[r2SCAN meta-GGA] Pt₂Sn₃ (P6₃/mmc): E above hull = 0.0 meV per atom, atomization energy per atom = 4.74 eV per atom, DOS at E_F = 0.30 per eV per atom, Sommerfeld parameter γ from the bare DOS at E_F = 3.55 mJ/(mol K²), crystal density = 11.48 g/cc, heat of formation with spin-orbit effects included = -0.485 eV per atom
[r2SCAN meta-GGA] LaPdGa₂ (Cmmm): E above hull = 30 meV per atom, atomization energy per atom = 4.25 eV per atom, DOS at E_F = 0.53 per eV per atom, Sommerfeld parameter γ from the bare DOS at E_F = 5.00 mJ/(mol K²), crystal density = 7.48 g/cc
[r2SCAN meta-GGA] ScTa₄Fe₅ (P4/mmm): E above hull = 68 meV per atom, atomization energy per atom = 5.96 eV per atom, DOS at E_F = 0.72 per eV per atom, Sommerfeld parameter γ from the bare DOS at E_F = 16.9 mJ/(mol K²), crystal density = 11.96 g/cc, heat of formation with spin-orbit effects included = -0.053 eV per atom
[r2SCAN meta-GGA] Ba3ZnIn (P21/c): E above hull = 91 meV per atom, atomization energy per atom = 2.25 eV per atom, DOS at E_F = 0.64 per eV per atom, Sommerfeld parameter γ from the bare DOS at E_F = 7.60 mJ/(mol K²), crystal density = 4.42 g/cc
[r2SCAN meta-GGA] Y₂PtIn₈ (P4/mmm): E above hull = 11 meV per atom, atomization energy per atom = 3.55 eV per atom, DOS at E_F = 0.37 per eV per atom, Sommerfeld parameter γ from the bare DOS at E_F = 9.5 mJ/(mol K²), crystal density = 8.19 g/cc, heat of formation with spin-orbit effects included = -0.543 eV per atom
[r2SCAN meta-GGA] CaAg₂In (Fm-3m): E above hull = 31 meV per atom, atomization energy per atom = 2.87 eV per atom, DOS at E_F = 0.41 per eV per atom, Sommerfeld parameter γ from the bare DOS at E_F = 3.84 mJ/(mol K²), crystal density = 7.17 g/cc
[r2SCAN meta-GGA] TaNb₂Ge (I-4): E above hull = 46 meV per atom, atomization energy per atom = 6.52 eV per atom, DOS at E_F = 0.65 per eV per atom, Sommerfeld parameter γ from the bare DOS at E_F = 6.12 mJ/(mol K²), crystal density = 10.46 g/cc, heat of formation with spin-orbit effects included = -0.344 eV per atom
[r2SCAN meta-GGA] Ni3B (Pnma): E above hull = 0.0 meV per atom, atomization energy per atom = 5.28 eV per atom, DOS at E_F = 0.65 per eV per atom, Sommerfeld parameter γ from the bare DOS at E_F = 6.12 mJ/(mol K²), crystal density = 8.48 g/cc [experimental value: Sommerfeld coefficient 11.2 mJ/(mol K²) (single crystal), density 8.17 g/cm³ (298 K)]
[r2SCAN meta-GGA] YSc₃Ag₂ (Pmc2₁): E above hull = 14 meV per atom, atomization energy per atom = 3.85 eV per atom, DOS at E_F = 0.71 per eV per atom, Sommerfeld parameter γ from the bare DOS at E_F = 10.08 mJ/(mol K²), crystal density = 5.25 g/cc
[r2SCAN meta-GGA] Y₂RuIr₃Ge₄ (P-4m2): E above hull = 35 meV per atom, atomization energy per atom = 5.94 eV per atom, DOS at E_F = 0.44 per eV per atom, Sommerfeld parameter γ from the bare DOS at E_F = 10.4 mJ/(mol K²), crystal density = 10.73 g/cc, heat of formation with spin-orbit effects included = -0.789 eV per atom
[r2SCAN meta-GGA] CoNi₃Pd₄ (C2/m): E above hull = 56 meV per atom, atomization energy per atom = 4.35 eV per atom, DOS at E_F = 1.05 per eV per atom, Sommerfeld parameter γ from the bare DOS at E_F = 19.84 mJ/(mol K²), crystal density = 10.5 g/cc
[r2SCAN meta-GGA] Ag₆AuSn (P-6m2): E above hull = 20 meV per atom, atomization energy per atom = 3.00 eV per atom, DOS at E_F = 0.25 per eV per atom, Sommerfeld parameter γ from the bare DOS at E_F = 4.72 mJ/(mol K²), crystal density = 11.09 g/cc, heat of formation with spin-orbit effects included = -0.012 eV per atom
[r2SCAN meta-GGA] Ca₂PdGa₂ (C2/m): E above hull = 37 meV per atom, atomization energy per atom = 3.45 eV per atom, DOS at E_F = 0.56 per eV per atom, Sommerfeld parameter γ from the bare DOS at E_F = 6.55 mJ/(mol K²), crystal density = 4.78 g/cc
[r2SCAN meta-GGA] YScPtGa (Amm2): E above hull = 72 meV per atom, atomization energy per atom = 5.14 eV per atom, DOS at E_F = 0.69 per eV per atom, Sommerfeld parameter γ from the bare DOS at E_F = 6.52 mJ/(mol K²), crystal density = 7.91 g/cc, heat of formation with spin-orbit effects included = -0.970 eV per atom
[r2SCAN meta-GGA] Y₆Mn₂In (Immm): E above hull = 42 meV per atom, atomization energy per atom = 3.88 eV per atom, DOS at E_F = 0.83 per eV per atom, Sommerfeld parameter γ from the bare DOS at E_F = 17.64 mJ/(mol K²), crystal density = 5.06 g/cc
[r2SCAN meta-GGA] Hf₄ZrN₆ (Cmcm): E above hull = 24 meV per atom, atomization energy per atom = 7.33 eV per atom, DOS at E_F = 0.23 per eV per atom, Sommerfeld parameter γ from the bare DOS at E_F = 5.9 mJ/(mol K²), crystal density = 11.26 g/cc, heat of formation with spin-orbit effects included = -1.881 eV per atom